* Sc2HfAl9 (P4/mmm): r2SCAN meta-GGA resistivity temperature coefficient α at room temperature 0.40 % per K, specific electrical resistance at 77 K 0.84 μΩ·cm, 8 nm wire resistivity at room temperature along the best of three axes 30 μΩ·cm, current-weighted electron mean free path at room temperature 17 nm, Drude scattering time τ at room temperature 17 fs, electronic part of the thermal conductivity at room temperature derived from the electrical resistivity via the W–F law 78 W/mK
* C2H6NI2 (P-1): r2SCAN+rVV10 C24 1.5 GPa, C25 -1.9 GPa, C26 0.8 GPa, C34 0.4 GPa, C35 3.7 GPa, C36 -1.8 GPa
* ZnWO4 (P2/c), O interstitial, optimal growth conditions for forming the defect: r2SCAN with HSE06 band edges (remark: further charges may be stable) midgap formation energy 3.23 eV
* BaPtZnGa2 (I-4m2): DFT (PBEsol) formation enthalpy -0.52 eV/atom
* Mg2Rh3Si(010) (Cmmm), 6.3 Å thick layer: r2SCAN+SOC surface formation energy 1.88 J/m²
* ZrGeF6 (P2/c): r2SCAN+rVV10 lattice vibrational free energy at 50 K 50 meV atom⁻¹, lattice vibrational free energy at 100 K 48 meV atom⁻¹, lattice vibrational free energy at 200 K 36 meV atom⁻¹, lattice vibrational free energy at 298 K 15 meV atom⁻¹, lattice vibrational free energy at 600 K -89 meV atom⁻¹, lattice vibrational free energy at 1000 K -284 meV atom⁻¹
* Rh2VAl (I4/mmm): r2SCAN meta-GGA formation enthalpy -0.76 eV/atom
* Nb5Mo5Si6 (Cm): r2SCAN meta-GGA magnetic moment 0.00 μ_B/atom